DFT results

MnRhSi in Pnma, #62 by r2SCAN -> total magnetic moment per atom 1.28 μB/atom